First-principles data

HSE gives Cd2AlAsS2 (space group R3m) a theoretical smallest valence-to-conduction band separation at the same k-point of 1.56 eV.